Calculated properties

When alpha-tellurium dioxide (temp. 300 K) is calculated with DFT-r2SCAN, the cutoff frequency for 50% of the phonon heat transport is 49 cm⁻¹ and the cutoff frequency for 90% of the phonon heat transport is 242 cm⁻¹.
When Ga₄CO₄ (space group Cmc2₁) (temp. 300 K) is calculated with DFT-r2SCAN, the cutoff frequency for 50% of the phonon heat transport is 59 cm⁻¹ and the cutoff frequency for 90% of the phonon heat transport is 133 cm⁻¹.
We ran DFT-r2SCAN on InGeF7 (space group P21) (at 300 K) and found that its cutoff frequency for 50% of the phonon heat transport is 61 cm⁻¹ and its cutoff frequency for 90% of the phonon heat transport is 331 cm⁻¹.
When β-KBiP₂Se₆ (temp. 300 K) is calculated with r2SCAN+rVV10, the cutoff frequency for 50% of the phonon heat transport is 18 cm⁻¹ and the cutoff frequency for 90% of the phonon heat transport is 60 cm⁻¹.
When Ca4GeP4 (space group P42/nmc) (at 600 K) is calculated with DFT-r2SCAN, the cutoff frequency for 50% of the phonon heat transport is 49 cm⁻¹ and the cutoff frequency for 90% of the phonon heat transport is 147 cm⁻¹.
We ran DFT-r2SCAN on CaCu3O4 (space group Cmmm) (at 300 K) and found that its cutoff frequency for 50% of the phonon heat transport is 87 cm⁻¹ and its cutoff frequency for 90% of the phonon heat transport is 247 cm⁻¹.
We ran DFT-r2SCAN on PdTiF₆ (space group R3̄) (temp. 300 K) and found that its cutoff frequency for 50% of the phonon heat transport is 48 cm⁻¹ and its cutoff frequency for 90% of the phonon heat transport is 124 cm⁻¹.
When CsAuO (space group I4/mmm) (temp. 300 K) is calculated with r2SCAN+rVV10, the cutoff frequency for 50% of the phonon heat transport is 27 cm⁻¹ and the cutoff frequency for 90% of the phonon heat transport is 61 cm⁻¹.
We ran r2SCAN+rVV10 on BaMnSe₂ (space group P2₁/c) (temp. 300 K) and found that its cutoff frequency for 50% of the phonon heat transport is 31 cm⁻¹ and its cutoff frequency for 90% of the phonon heat transport is 94 cm⁻¹.
We ran DFT-r2SCAN on Zn3MnSe4 (space group I-42m) (at 300 K) and found that its cutoff frequency for 50% of the phonon heat transport is 38 cm⁻¹ and its cutoff frequency for 90% of the phonon heat transport is 97 cm⁻¹.
When SrCo2V2O8 (space group I41cd) (at 600 K) is calculated with r2SCAN+U, the cutoff frequency for 50% of the phonon heat transport is 48 cm⁻¹ and the cutoff frequency for 90% of the phonon heat transport is 298 cm⁻¹.
When ZrRhSb (space group F4̄3m) (temp. 600 K) is calculated with DFT-r2SCAN, the cutoff frequency for 50% of the phonon heat transport is 86 cm⁻¹ and the cutoff frequency for 90% of the phonon heat transport is 160 cm⁻¹.
When α-iron tetraphosphide (temp. 600 K) is calculated with DFT-r2SCAN, the cutoff frequency for 50% of the phonon heat transport is 126 cm⁻¹ and the cutoff frequency for 90% of the phonon heat transport is 236 cm⁻¹.
We ran DFT-r2SCAN on Zn₂GeSiN₄ (space group P2₁) (temp. 600 K) and found that its cutoff frequency for 50% of the phonon heat transport is 71 cm⁻¹ and its cutoff frequency for 90% of the phonon heat transport is 126 cm⁻¹.
We ran DFT-r2SCAN on thallium(III) phosphate (space group Cmcm) (temp. 600 K) and found that its cutoff frequency for 50% of the phonon heat transport is 57 cm⁻¹ and its cutoff frequency for 90% of the phonon heat transport is 240 cm⁻¹.
We ran r2SCAN+U on SrCo₆O₁₁ (space group P6₃/mmc) (temp. 300 K) and found that its cutoff frequency for 50% of the phonon heat transport is 84 cm⁻¹ and its cutoff frequency for 90% of the phonon heat transport is 278 cm⁻¹.
We ran r2SCAN+rVV10 on WMo3Se8 (space group P-6m2) (at 300 K) and found that its cutoff frequency for 50% of the phonon heat transport is 69 cm⁻¹ and its cutoff frequency for 90% of the phonon heat transport is 121 cm⁻¹.
We ran DFT-r2SCAN on Pr2O2S (space group P-3m1) (at 600 K) and found that its cutoff frequency for 50% of the phonon heat transport is 65 cm⁻¹ and its cutoff frequency for 90% of the phonon heat transport is 141 cm⁻¹.
When LiAg₃Ru₂O₆ (space group C2/m) (temp. 600 K) is calculated with DFT-r2SCAN, the cutoff frequency for 50% of the phonon heat transport is 57 cm⁻¹ and the cutoff frequency for 90% of the phonon heat transport is 181 cm⁻¹.
We ran r2SCAN+rVV10 on In2SbP (space group I-42d) (at 300 K) and found that its cutoff frequency for 50% of the phonon heat transport is 30 cm⁻¹ and its cutoff frequency for 90% of the phonon heat transport is 80 cm⁻¹.
When BaY₂ZnO₅ (space group Pnma) (temp. 600 K) is calculated with DFT-r2SCAN, the cutoff frequency for 50% of the phonon heat transport is 56 cm⁻¹ and the cutoff frequency for 90% of the phonon heat transport is 247 cm⁻¹.
We ran r2SCAN+rVV10 on Rb₆OBr₄ (space group R3̄c) (temp. 300 K) and found that its cutoff frequency for 50% of the phonon heat transport is 24 cm⁻¹ and its cutoff frequency for 90% of the phonon heat transport is 78 cm⁻¹.
When Ba₂SrGa₂As₄ (space group C2/m) (temp. 300 K) is calculated with r2SCAN+rVV10, the cutoff frequency for 50% of the phonon heat transport is 41 cm⁻¹ and the cutoff frequency for 90% of the phonon heat transport is 96 cm⁻¹.
When Cu₂CdGeSe₂S₂ (space group C2) (temp. 300 K) is calculated with DFT-r2SCAN, the cutoff frequency for 50% of the phonon heat transport is 27 cm⁻¹ and the cutoff frequency for 90% of the phonon heat transport is 57 cm⁻¹.
When KPr(SO₄)₂ (space group P1̄) (temp. 600 K) is calculated with DFT-r2SCAN, the cutoff frequency for 50% of the phonon heat transport is 47 cm⁻¹ and the cutoff frequency for 90% of the phonon heat transport is 234 cm⁻¹.
When SrCaGe (space group Pnma) (temp. 300 K) is calculated with DFT-r2SCAN, the cutoff frequency for 50% of the phonon heat transport is 47 cm⁻¹ and the cutoff frequency for 90% of the phonon heat transport is 109 cm⁻¹.
We ran r2SCAN+U on FrNiAlF₆ (space group Imma) (temp. 300 K) and found that its cutoff frequency for 50% of the phonon heat transport is 97 cm⁻¹ and its cutoff frequency for 90% of the phonon heat transport is 423 cm⁻¹.
We ran DFT-r2SCAN on SrCuScSe3 (space group Cmcm) (at 300 K) and found that its cutoff frequency for 50% of the phonon heat transport is 44 cm⁻¹ and its cutoff frequency for 90% of the phonon heat transport is 143 cm⁻¹.
We ran DFT-r2SCAN on dihafnium sulfide (space group P6₃/mmc) (temp. 300 K) and found that its cutoff frequency for 50% of the phonon heat transport is 92 cm⁻¹ and its cutoff frequency for 90% of the phonon heat transport is 134 cm⁻¹.
We ran DFT-r2SCAN on barium aluminosilicate (space group C2/c) (temp. 600 K) and found that its cutoff frequency for 50% of the phonon heat transport is 65 cm⁻¹ and its cutoff frequency for 90% of the phonon heat transport is 553 cm⁻¹.
When HoPS (space group Pnma) (temp. 600 K) is calculated with DFT-r2SCAN, the cutoff frequency for 50% of the phonon heat transport is 70 cm⁻¹ and the cutoff frequency for 90% of the phonon heat transport is 161 cm⁻¹.
We ran DFT-r2SCAN on chalcopyrite BeSiN2 (space group I-42d) (at 600 K) and found that its cutoff frequency for 50% of the phonon heat transport is 233 cm⁻¹ and its cutoff frequency for 90% of the phonon heat transport is 530 cm⁻¹.